Calculated properties

r2SCAN meta-GGA predicts that Ca4AgAu3 [Pmm2] has an imaginary part of the interband dielectric function at 3 eV of 5.3 and an imaginary part of the interband dielectric function at 5 eV of 4.4.
r2SCAN meta-GGA predicts that TaNb6W5 [Immm] has an imaginary part of the interband dielectric function at 3 eV of 20 and an imaginary part of the interband dielectric function at 5 eV of 23.
r2SCAN+rVV10 gives BiTl$_3$Te [#11] an imaginary part of the interband dielectric function at 3 eV of 21 and an imaginary part of the interband dielectric function at 5 eV of 4.6.
r2SCAN+rVV10 gives YTe$_2$S [#63] an imaginary part of the interband dielectric function at 3 eV of 4.0 and an imaginary part of the interband dielectric function at 5 eV of 8.7.
r2SCAN meta-GGA predicts that In$_6$CdK [#123] has an imaginary part of the interband dielectric function at 3 eV of 12 and an imaginary part of the interband dielectric function at 5 eV of 2.6.
r2SCAN meta-GGA predicts that Tb3Ir3Ga8 [Immm] has an imaginary part of the interband dielectric function at 3 eV of 18 and an imaginary part of the interband dielectric function at 5 eV of 9.6.
r2SCAN meta-GGA gives HfScLa$_2$As$_4$ [#10] an imaginary part of the interband dielectric function at 0.5 eV of 2.4, an imaginary part of the interband dielectric function at 0.75 eV of 0.65, an imaginary part of the interband dielectric function at 1 eV of 0.84, an imaginary part of the interband dielectric function at 1.25 eV of 6.0, an imaginary part of the interband dielectric function at 1.5 eV of 6.8 and an imaginary part of the interband dielectric function at 2 eV of 11.
r2SCAN meta-GGA gives Pd$_3$Sc$_2$Si$_5$ [#72] an imaginary part of the interband dielectric function at 3 eV of 15 and an imaginary part of the interband dielectric function at 5 eV of 8.0.
r2SCAN meta-GGA predicts that Ga$_2$Zn$_2$Cu$_2$Sc [#12] has an imaginary part of the interband dielectric function at 3 eV of 15 and an imaginary part of the interband dielectric function at 5 eV of 8.5.
r2SCAN meta-GGA gives Ba2Au2Al6Si3 [I4mm] an imaginary part of the interband dielectric function at 0.5 eV of 57, an imaginary part of the interband dielectric function at 0.75 eV of 49, an imaginary part of the interband dielectric function at 1 eV of 32, an imaginary part of the interband dielectric function at 1.25 eV of 27, an imaginary part of the interband dielectric function at 1.5 eV of 24 and an imaginary part of the interband dielectric function at 2 eV of 23.
r2SCAN+rVV10 gives Pt3Bi4 [C2/m] an imaginary part of the interband dielectric function at 3 eV of 12 and an imaginary part of the interband dielectric function at 5 eV of 6.8.
r2SCAN meta-GGA gives ZnAg$_5$ [#123] an imaginary part of the interband dielectric function at 3 eV of 1.7 and an imaginary part of the interband dielectric function at 5 eV of 3.8.